HSE06+D3 predicts that trigonal SnBi4S7 (space group P-3m1, #164) has a cell volume V of 294.2 Å³, a number of atoms in the cell of 12 and a volume per atom of 24.52 Å³. PET-OMat-S (machine-learned potential) gives Ti2PdZn (space group I4/mmm) a volume of the conventional unit cell of 125.3 Å³ and a number of atoms in the cell of 8. DFT (PBEsol) gives rhombohedral Zr3CN (space group R-3, #148) a cell volume V (hexagonal axes) of 436.9 Å³ and a number of atoms in the cell of 30. r²SCAN+rVV10 gives orthorhombic MgHg4Se4Te (space group Imm2, #44) a unit-cell volume of 592.8 Å³ and a number of formula units Z of 2.